[GGA-PBEsol] 6H-ZnSe (space group P63mc): volume of the unit cell = 267.8 Å³, number of formula units Z = 6, volume per atom = 22.32 Å³
[PBE+D3(BJ)] monoclinic TiSnS2Se2 (space group Cm): volume of the unit cell = 267.5 Å³, number of formula units Z = 2, volume per atom = 22.29 Å³
[GGA-PBEsol] tetragonal Ga2NP (space group P-4m2): volume of the unit cell = 61.48 Å³, number of formula units Z = 1
[rVV10] trigonal InGaSSe (space group P3m1): volume of the unit cell = 105.3 Å³, number of formula units Z = 1
[r²SCAN] rhombohedral Hf3ZrBN3 (space group R3m): volume of the unit cell (hexagonal axes) = 295.4 Å³, number of atoms in the cell = 24
[HSEsol] tetragonal AgIn5 (space group I4/mcm): volume of the unit cell (Z = 4) = 577.2 Å³
[SevenNet-l3i5 (machine-learned potential)] tetragonal RuFe2Al3 (space group P4/mmm): volume of the unit cell = 73.57 Å³, number of atoms in the cell = 6, volume per atom = 12.26 Å³
[r²SCAN+rVV10] Ti2Ru4SnSi (space group I41/amd): volume of the unit cell = 453.1 Å³, number of formula units Z = 4
[GGA-PBEsol] hexagonal ZnAu2Ga (space group P63/mmc): volume of the unit cell = 136.4 Å³, number of atoms in the cell = 8
[PET-MAD-S 1.6 (machine-learned potential)] orthorhombic W2Mo (space group Fmmm): volume of the unit cell = 190.7 Å³, number of atoms in the cell = 12
[r²SCAN] alpha-calcium pentafluoroaluminate (space group C2/c): volume of the unit cell (28 atoms) = 366.2 Å³
[MACE-MPA-0 (machine-learned potential)] Nb2CP MAX phase: volume of the unit cell = 109.8 Å³, number of formula units Z = 2
[SevenNet-l3i5+D3(BJ) (machine-learned potential)] monoclinic In3Ga2P4Sb (space group Cm): volume of the unit cell = 501.2 Å³, number of atoms in the cell = 20
[PET-OMat-S (machine-learned potential)] orthorhombic MnPt2 (space group Immm) (remark: not the ground state): volume of the unit cell (Z = 2) = 90.04 Å³
[PET-MAD-S 1.6 (machine-learned potential)] calcite-type gallium orthoborate: volume of the unit cell (hexagonal axes, 30 atoms) = 257.7 Å³
[MACE-MPA-0 (machine-learned potential)] CoNiAl2 (space group P21): volume of the unit cell = 97.15 Å³, number of formula units Z = 2, volume per atom = 12.14 Å³